With r2SCAN, we obtain for As1 Co2 P1 Pd2 [P4mm] a temperature coefficient of resistivity at room temperature of 0.36 % per K, a resistivity ρ at T = 77 K of 4.8 μΩ cm, a resistivity of a 8 nm nanowire along the most favorable of the three axes at room temperature of 73 μΩ cm, a current-weighted carrier mean free path ℓ (300 K) of 14 nm, a Drude momentum relaxation time at room temperature of 27 fs and a Wiedemann–Franz electronic thermal conductivity at room temperature of 27 W m-1 K-1.

With PBEsol + spin-orbit coupling, we obtain for Al3 Ca3 Ge2 Pt1 [P-62m] a temperature coefficient of resistivity at room temperature of 0.38 % per K, a resistivity ρ at T = 77 K of 3.7 μΩ cm, a resistivity of a 8 nm nanowire along the most favorable of the three axes at room temperature of 54 μΩ cm, a current-weighted carrier mean free path ℓ (300 K) of 10 nm, a Drude momentum relaxation time at room temperature of 16 fs and a Wiedemann–Franz electronic thermal conductivity at room temperature of 24 W m-1 K-1.

Calculations on Ga4 Ti2 Zr1 [I4/mmm] with r2SCAN yield a temperature coefficient of resistivity at room temperature of 0.37 % per K, a resistivity ρ at T = 77 K of 5.6 μΩ cm, a resistivity of a 8 nm nanowire along the most favorable of the three axes at room temperature of 29 μΩ cm, a current-weighted carrier mean free path ℓ (300 K) of 4.1 nm, a Drude momentum relaxation time at room temperature of 8.9 fs and a Wiedemann–Franz electronic thermal conductivity at room temperature of 21 W m-1 K-1.

Calculations on Hf1 Ta2 [P6_3/mmc] with PBEsol + spin-orbit coupling yield a temperature coefficient of resistivity at room temperature of 0.35 % per K, a resistivity ρ at T = 77 K of 20 μΩ cm, a resistivity of a 8 nm nanowire along the most favorable of the three axes at room temperature of 99 μΩ cm, a current-weighted carrier mean free path ℓ (300 K) of 1.5 nm, a Drude momentum relaxation time at room temperature of 5.6 fs and a Wiedemann–Franz electronic thermal conductivity at room temperature of 7.2 W m-1 K-1.